With r²SCAN, we obtain for K4Ti5(CN2)10 (C2/m) an energy above the convex hull of competing phases of 181 meV per atom and a DOS at EF of 0.26 per eV per atom.
Calculations on Bi6As10O23 (No. 1) with r2SCAN+rVV10 yield an energy above the convex hull of competing phases of 44 meV per atom.